OsRuSb4 in P2/m
functional: r²SCAN
average Sb-site bond length (4 nearest neighbors): 2.717 angstrom